First-principles data

When gallium(III) phosphide in R3̄m is calculated with LAK, the cell volume V (hexagonal axes, 12 atoms) is 254.9 Å³.
When V2CoC in R3m is calculated with PET-OMat-S (machine-learned potential), the cell volume (hexagonal axes, 12 atoms) is 130.5 Å³.
When CoCu₃Sn₄ in P4/mmm is calculated with MACE-MPA-0 (machine-learned potential) (remark: doubtful: it relaxed to a cell whose proportions differ from the given one's by over 8%), the unit-cell volume (8 atoms) is 146.4 Å³ and the volume per atom is 18.29 Å³.
We ran MACE-MPA-0 (machine-learned potential) on ScZrAl4 in F-43m and found that its unit cell volume (24 atoms) is 430.9 Å³ and its volume per atom is 17.95 Å³.
We ran HSE06 on Ca₂AgMg in P2₁/m and found that its cell volume is 239.8 Å³ and its number of atoms in the cell is 8.
We ran PET-OMat-S (machine-learned potential) on Pb₆CdTe₇ in I4/mmm and found that its cell volume V (28 atoms) is 968.8 Å³.
When MnFeO₃ in R3c is calculated with PBE, the volume of the conventional unit cell (hexagonal axes) is 302.0 Å³ and the number of formula units Z is 6.
We ran rVV10 on Ca₂PbI₆ in C2/m and found that its unit cell volume is 744.0 Å³ and its number of atoms in the cell is 18.